Computed values

SrCaBiH in No. 129; r2SCAN; unit cell volume (8 atoms): 208.4 Å³